First-principles data

Q: What does PET-OMat-S (machine-learned potential) give for tetragonal Ni₂PdRuSi₈ [P4/mmm, tetragonal]?
A: The heat of formation is -0.34 eV atom⁻¹.

Q: What does DFT-PBEsol give for rhombohedral CdCaSe₂ [R3̄m, rhombohedral]?
A: The heat of formation is -1.23 eV atom⁻¹.

Task: estimate the DFT-r2SCAN result for cubic AlIrFeTi [F4̄3m, cubic].
Answer: heat of formation -0.79 eV atom⁻¹

Task: estimate the DFT-r2SCAN result for trigonal Cd₂PbTl₃F₉ [P3̄m1, trigonal].
Answer: heat of formation -2.23 eV atom⁻¹

Task: estimate the DFT-r2SCAN result for orthorhombic Cu₁₄IrNi [Amm2, orthorhombic].
Answer: heat of formation 0.03 eV atom⁻¹

Task: estimate the MS-PBEl result for monoclinic Pt₄Se₆TeS [Cm, monoclinic] (remark: doubtful: it includes the strain energy of another functional's geometry).
Answer: heat of formation -0.32 eV atom⁻¹

Q: What does DFT-r2SCAN give for orthorhombic MgLi₂GeSe₄ [Pmn2₁, orthorhombic]?
A: The heat of formation is -1.06 eV atom⁻¹.

Task: estimate the DFT-r2SCAN result for CaIrIn6 [P4/mmm].
Answer: heat of formation -0.31 eV atom⁻¹

Task: estimate the MACE-MPA-0 (machine-learned potential) result for tetragonal Ga₄SbSe₃ [I4/mmm, tetragonal].
Answer: heat of formation -0.31 eV atom⁻¹

Task: estimate the DFT-r2SCAN result for triclinic Zr₇AmO₁₆ [P1, triclinic].
Answer: heat of formation -3.63 eV atom⁻¹

Task: estimate the DFT-r2SCAN result for tetragonal Cu₅Ir₃Ti₈ [P4mm, tetragonal].
Answer: heat of formation -0.34 eV atom⁻¹

Q: What does SCAN give for rhombohedral Ga₂ScBaO₆ [R3̄, rhombohedral] (remark: doubtful: it includes the strain energy of another functional's geometry)?
A: The heat of formation is -2.50 eV atom⁻¹.

Q: What does LAK give for cubic PtIrNb₆ [Pm3̄, cubic] (remark: doubtful: it includes the strain energy of another functional's geometry)?
A: The heat of formation is -0.51 eV atom⁻¹.

Q: What does DFT-r2SCAN give for ThB2O5 [P21/c]?
A: The heat of formation is -3.17 eV atom⁻¹.

Q: What does DFT-r2SCAN give for PrZn [Pm-3m]?
A: The heat of formation is -0.32 eV atom⁻¹.

Q: What does SCAN give for tetragonal In₂Cu₄TiMg [P4/mmm, tetragonal]?
A: The heat of formation is -0.17 eV atom⁻¹.

Task: estimate the DFT-r2SCAN result for monoclinic Ga₂AgSr₈ [Cm, monoclinic].
Answer: heat of formation -0.15 eV atom⁻¹

Task: estimate the DFT-r2SCAN result for Ce2AsO2 [Pnma].
Answer: heat of formation -2.92 eV atom⁻¹

Q: What does r²SCAN+rVV10 give for Ba6Bi3P [P21/c]?
A: The heat of formation is -1.15 eV atom⁻¹.

Q: What does r²SCAN+rVV10 give for maslovite (PtBiTe)?
A: The heat of formation is -0.37 eV atom⁻¹.

Q: What does PET-OMAD-S (machine-learned potential) give for rhombohedral SnCd₄Se₂Te₃ [R3m, rhombohedral]?
A: The heat of formation is -0.34 eV atom⁻¹.

Q: What does r²SCAN+rVV10 give for orthorhombic SnCsPS₄ [Pnma, orthorhombic]?
A: The heat of formation is -0.77 eV atom⁻¹.

Q: What does DFT-r2SCAN give for rhombohedral NiBaH₆ [R3̄m, rhombohedral]?
A: The heat of formation is -0.34 eV atom⁻¹.

Q: What does DFT-HSE06 give for Ga5N3P2 [R-3m]?
A: The heat of formation is 0.18 eV atom⁻¹.